Calculated properties

With r2SCAN+rVV10 shifted to the HSE06 gap, we obtain for Rb2K2HgBi2 in R-3m a refractive index in the long-wavelength limit of 2.61, a high-frequency dielectric constant of 6.79, a RI at 589 nm of 3.96, a long-wavelength birefringence of 0.893, a Δn at 589 nm of 3.270 and a direct-transition absorption onset at α = 1 × 10⁴ cm⁻¹ of 1.51 eV.
With r2SCAN+rVV10 shifted to the HSE06 gap, we obtain for RbAgCuBr6 in Cm, no. 8 a refractive index in the long-wavelength limit of 4.15, a high-frequency dielectric constant of 17.2, a RI at 589 nm of 1.86, a long-wavelength birefringence of 3.811, a Δn at 589 nm of 1.196 and a direct-transition absorption onset at α = 1 × 10⁴ cm⁻¹ of 0.79 eV.